DFT results

Formula & Symmetry & Functional & Result \\
\hline
CsLaTl$_{2}$I$_{6}$ & R3, No. 146 & MS1 & unit cell volume (hexagonal axes) 1616 Å³; number of formula units Z 3 \\
PbCdI4 & P4/mmm & optB88-vdW & cell volume 234.2 Å³; number of formula units Z 1 \\